DFT results

Zr₆CoPd₂ intermetallic in P-62m, hexagonal
functional: r2SCAN
colour parameter L*: 82
CIELAB a*: -1
b*: 5
chroma C*: 6

Cr3BO6 in Pnma
functional: r2SCAN+U
T_CW: -112 K

C₁₄H₁₂CdN₈S₂ in P-1, triclinic
functional: r2SCAN+rVV10
C11: 38.1 GPa
C12: 12.7 GPa
C13: 17.2 GPa
C22: 24.5 GPa
C23: 14.2 GPa
C33: 20.5 GPa

Ag₃TaSe₄ (silver tantalum selenide) in P-43m, cubic
functional: HSE06
computed electronic band gap: 2.50 eV